Within r2SCAN with HSE06 band edges, S$_{i}$ in Cd$_{3}$BeS$_{4}$ in I$\bar{4}$2m, No. 121 is found to have an unpaired-spin count for q = +2 of 0.00, an unpaired-spin count for q = +1 of 1 and an unpaired-spin count for q = 0 of 0.00. Cl$_{S}$ in 2H-tungsten disulfide in P6$_{3}$/mmc, No. 194 was studied in r2SCAN+rVV10 with HSE06 band edges, where its unpaired-spin count for q = +1 equals 0.00, its unpaired-spin count for q = 0 equals 1 and its unpaired-spin count for q = -1 equals 0.00. Li$_{Sr}$ in Sr$_{2}$NbN$_{3}$ in C2/c, No. 15 (site (0.24, 0.2, 0.86), multiplicity 8, Wyckoff letter f) was studied in r2SCAN with HSE06 band edges, where its unpaired-spin count for q = +2 equals 1, its unpaired-spin count for q = +1 equals 0.00, its unpaired-spin count for q = 0 equals 1 and its unpaired-spin count for q = -1 equals 0.00. Ti$_{i}$ in rhombohedral BTO was studied in r2SCAN with HSE06 band edges (remark: further charges may be stable), where its unpaired-spin count for q = +4 equals 0.00, its unpaired-spin count for q = +3 equals 1 and its unpaired-spin count for q = +2 equals 0.00. V$_{O}$ in Sr$_{3}$WO$_{6}$ (tristrontium tungstate) in R$\bar{3}$, No. 148 (site (0.03, 0.18, 0.41), multiplicity 18, Wyckoff letter f) was studied in r2SCAN with HSE06 band edges (remark: further charges may be stable), where its unpaired-spin count for q = +2 equals 0.00, its unpaired-spin count for q = +1 equals 1 and its unpaired-spin count for q = 0 equals 0.00. Within r2SCAN with HSE06 band edges, V$_{Se}$ in Cu$_{2}$CdSiSeS$_{3}$ in Cm, No. 8 is found to have an unpaired-spin count for q = +2 of 0.00, an unpaired-spin count for q = 0 of 0.00 and an unpaired-spin count for q = -1 of 1. Within r2SCAN with HSE06 band edges, C$_{O}$ in PdSeO$_{4}$ (palladium selenate) in C2/c, No. 15 (site (0.02, 0.23, 0.08), multiplicity 8, Wyckoff letter f) is found to have an unpaired-spin count for q = +2 of 0.00, an unpaired-spin count for q = +1 of 1 and an unpaired-spin count for q = 0 of 0.00. V$_{Ga}$ in beta-gallium(III) selenide in Cc, No. 9 (Wyck. 4a, frac. coords. 0 0.09 0) was studied in r2SCAN with HSE06 band edges, where its unpaired-spin count for q = +1 equals 0.00, its unpaired-spin count for q = -1 equals 0.00, its unpaired-spin count for q = -2 equals 1 and its unpaired-spin count for q = -3 equals 0.00. Within r2SCAN+rVV10 with HSE06 band edges, Y vacancy in CsYCdSe3 in Cmcm (remark: further charges may be stable) is found to have an unpaired-spin count for q = +1 of 0.00, an unpaired-spin count for q = -1 of 0.00, an unpaired-spin count for q = -2 of 1 and an unpaired-spin count for q = -3 of 0.00. Mg on La's site in Ruddlesden-Popper SrLa2Al2O7 in I4/mmm was studied in r2SCAN with HSE06 band edges (remark: further charges may be stable), where its unpaired-spin count for q = 0 equals 1 and its unpaired-spin count for q = -1 equals 0.00. Within r2SCAN with HSE06 band edges, interstitial Zn in Mg3ZnO4 in Pm-3m (remark: further charges may be stable) is found to have an unpaired-spin count for q = +2 of 0.00, an unpaired-spin count for q = +1 of 1 and an unpaired-spin count for q = 0 of 0.00. Within r2SCAN+rVV10 with HSE06 band edges, V$_{Cu}$ in CuC$_{3}$NH$_{4}$I in P$\bar{1}$, No. 2 is found to have an unpaired-spin count for q = 0 of 1 and an unpaired-spin count for q = -1 of 0.00. Ni on Li's site in LiAlSi2O6 in C2/c was studied in r2SCAN with HSE06 band edges (remark: further charges may be stable), where its unpaired-spin count for q = +1 equals 2, its unpaired-spin count for q = 0 equals 1, its unpaired-spin count for q = -1 equals 0.00 and its unpaired-spin count for q = -3 equals 0.00. Within r2SCAN+rVV10 with HSE06 band edges, Sc$_{i}$ in ScSb$_{3}$Te$_{6}$ in R$\bar{3}$m, No. 166 (remark: further charges may be stable) is found to have an unpaired-spin count for q = +3 of 0.00, an unpaired-spin count for q = +2 of 1 and an unpaired-spin count for q = +1 of 0.00. Within r2SCAN with HSE06 band edges, Sb$_{Ge}$ in alpha-Ga$_{4}$GeO$_{8}$ (remark: further charges may be stable) is found to have an unpaired-spin count for q = +1 of 0.00 and an unpaired-spin count for q = 0 of 1. Cr$_{Ga}$ in chalcopyrite Ga$_{2}$AsP was studied in r2SCAN with HSE06 band edges, where its unpaired-spin count for q = +1 equals 2, its unpaired-spin count for q = 0 equals 3, its unpaired-spin count for q = -1 equals 4 and its unpaired-spin count for q = -2 equals 5.